## TiMoGe2Si2 (space group C2)
DFT-PBEsol results
bulk modulus: 162 GPa

## hexagonal TiTaGaN (space group #187)
DFT-r2SCAN results
free-carrier plasma frequency: 4.29 eV
RMS Fermi velocity: 4.44 ×10⁵ m/s
bulk resistivity × electron mean free path: 12.4 ×10⁻¹⁶ Ω m²
smallest intraband plasma frequency: 2.46 eV
largest principal value of ωp: 4.96 eV
ρ × λ (best axis): 9.41 ×10⁻¹⁶ Ω m²

## monoclinic YP5 (yttrium pentaphosphide) (space group #11)
DFT-r2SCAN results
elastic modulus c11: 113 GPa
elastic modulus c12: 38.1 GPa
elastic modulus c13: 34.7 GPa
elastic modulus c22: 177 GPa
elastic modulus c23: 35.8 GPa
elastic modulus c33: 147 GPa

## amorphous Si4O5N2, Mo on Si's site, mean over sites, Fermi level at the valence band's top, against bcc Mo and Si
DFT-r2SCAN results
remark: the same calculation in HSE06 failed its lab check in oxides; a learned potential made the glass
defect formation enthalpy in charge state +2: 3.15 eV
defect formation enthalpy in charge state +1: 2.51 eV
defect formation enthalpy in charge state 0: 3.83 eV
defect formation enthalpy in charge state -1: 6.96 eV

## orthorhombic Li2Ge4O9 (space group #29)
DFT-r2SCAN results
E_hull: 17 meV per atom
E_coh: 4.88 eV per atom
theoretical density: 4.34 g/cm³

## cubic Rh2ZnAl (space group #225)
DFT-r2SCAN results
calculated VBM–CBM gap: 0.00 eV

## tetragonal Y3ZrIr2Rh2 (space group #99)
DFT-PBEsol results
density of states within about 0.2 eV of the Fermi energy: 0.502 states/eV per atom

## monoclinic V2MoTe6 (space group #12)
r²SCAN+rVV10 results
remark: metallic, and in good metals electrons carry most of the heat
ratio of bulk to shear moduli (K/G): 1.56
longitudinal sound velocity: 2.99 km s⁻¹
speed of sound (transverse waves): 1.76 km s⁻¹
average acoustic velocity: 1.95 km s⁻¹
Debye temperature: 197 K
minimum phonon thermal conductivity: 0.42 W/m·K

## Sr2BN2I (space group P21/m), (10-1) surface, ending in 2 I over Sr, from the bulk band edges
DFT-r2SCAN results
surface ionisation energy: 5.35 eV

## (111)-oriented cubic TmTl surface (space group #221), terminated by a half layer of Tl, with Tm beneath
DFT-r2SCAN results
workfunction: 3.73 eV

## hexagonal LuZrFe8B2 (space group #191)
DFT-r2SCAN results
formation enthalpy: -0.19 eV per atom

## cubic YbB6 (ytterbium hexaboride) (space group #221), (110) surface, 8.7 Å thick film
PET-OMat-S (machine-learned potential) results
specific surface energy: 2.35 J m-2

## orthorhombic ScHfAg6 (space group #25)
DFT-r2SCAN results
density of states at the Fermi level: 0.45 per eV per atom

## monoclinic Mo2VS6 (space group #12)
rev-vdW-DF2 results
density of states within about 0.2 eV of the Fermi energy: 0.369 states/eV per atom
near-EF spin polarization: 26.76 %
maximum atom-resolved spin moment: 0.177 Bohr magnetons

## rhombohedral Rb3Dy3NpS8 (space group #166)
r²SCAN+rVV10 results
remark: 4f levels left out
E_hull: 4 meV per atom
theoretical density: 4.79 g/cm³
net magnetisation without the 4f contribution: 0.00 μB per formula unit
E_form (SOC): -2.114 eV per atom

## Li2AgP2O7 (space group C2/c)
DFT-r2SCAN results
net spin moment: 0.00 Bohr magnetons per atom

## vacancy-ordered double perovskite cesium hexachlorotungstate(IV) (space group #225)
r²SCAN+U+rVV10 results
calculated VBM–CBM gap: 1.72 eV

## tetragonal Ba2Y2O5 (space group #123), p-type transport
r²SCAN with spin–orbit coupling results
Seebeck coefficient at 600 K and a carrier concentration of 1e+18 cm⁻³: 706 uV/K
Seebeck coefficient at 600 K and a carrier concentration of 1e+19 cm⁻³: 508 uV/K
Seebeck coefficient at 600 K and a carrier concentration of 1e+20 cm⁻³: 315 uV/K
Seebeck coefficient at 600 K and a carrier concentration of 1e+21 cm⁻³: 166 uV/K

## tetragonal MgLi2SiS4 (space group #121)
DFT (LDA) results
cell volume per atom: 19.2 A^3/atom

## monoclinic C8H12ClNO2 (space group #9)
r²SCAN+rVV10 shifted to the HSE06 gap results
principal index of refraction at λ = 589 nm with vibration direction 20° from c: 1.55
refractive index at 589 nm for light polarized along b: 1.81
n (λ = 589 nm, E at 23° to a): 1.90

## ScRhO3 (space group Pnma)
DFT-r2SCAN results
occupation n_3d per Sc atom: 1.2
barycentre of the filled part of the Sc 3d band referenced to the valence band edge Ev: -4.49 eV
occupation n_4d per Rh atom: 7.3
barycentre of the filled part of the Rh 4d band referenced to the valence band edge Ev: -2.82 eV
occupation n_2p per O atom: 4.9
barycentre of the filled part of the O 2p band referenced to the valence band edge Ev: -4.46 eV

## monoclinic ReSnTeS2Se (space group #8)
DFT-PBEsol results
cell volume per atom: 23.2 A^3/atom

## monoclinic Ca2CdTeO6 (space group #14)
DFT-r2SCAN results
E_hull: 0.0 meV per atom
E_coh: 4.64 eV per atom
theoretical density: 5.40 g/cm³
E_form (SOC): -2.178 eV per atom

## monoclinic KSb (space group #14), substitutional oxygen impurity at the antimony site (O_Sb), 4e site (0.32, 0.6, 0.29)
r²SCAN+rVV10 with HSE06 band edges results
(+1/0) thermodynamic transition level above the valence band edge: 0.35 eV
(+1/0) thermodynamic transition level below the conduction band edge: 0.88 eV
(0/−1) thermodynamic transition level above the valence band edge: 0.57 eV
(0/−1) thermodynamic transition level below the conduction band edge: 0.66 eV